First-principles data

1. Ca₂Nb₂O₇ (Cmcm): r2SCANh net magnetic moment 0.00 μB per formula unit
2. MgNiSb₂ (P-3m1): r2SCAN net magnetic moment 0.00 μB per formula unit
3. CaZn₂Al₂ (I4/mmm): r2SCAN net magnetic moment 0.00 μB per formula unit
4. GdAgGe (P-62m): r2SCAN+D3 (remark: in its own antiferromagnetic order) net magnetic moment 0.00 μB per formula unit
5. FePb₂ (Fmmm): HISS net magnetic moment 0.00 μB per formula unit
6. CuMg₂W₄SbO₁₆ (P2/c): HSEsol net magnetic moment 0.00 μB per formula unit
7. LaMnCoSi₂ (P4/nmm): r2SCAN (remark: the magnetic order is undecided) net magnetic moment 0.62 μB per formula unit
8. KTlAg₂S₂ (Pm): r2SCAN+rVV10 net magnetic moment 0.00 μB per formula unit
9. PrNi₂Sb₂ (I4/mmm): PBE (remark: not the ground state; doubtful) net magnetic moment 2.33 μB per formula unit
10. ScMoGe (P4/nmm): PBEsol net magnetic moment 0.00 μB per formula unit
11. Rb2Fe3SnF12 (R-3m): PBE+U (remark: another spin order may be lower) net magnetic moment 4.00 μB per formula unit
12. Pb₅HfCr₄O₁₅ (Cmm2): r2SCAN net magnetic moment 0.00 μB per formula unit
13. Ba₂NiRuTe₆ (P-6m2): r2SCAN net magnetic moment 0.00 μB per formula unit
14. CaCdO₂ (R-3m): r2SCAN net magnetic moment 0.00 μB per formula unit
15. Ni4PtB3 (I4/mcm): r2SCAN net magnetic moment 0.00 μB per formula unit
16. YbC₆ (P6₃/mmc): r2SCAN net magnetic moment 0.00 μB per formula unit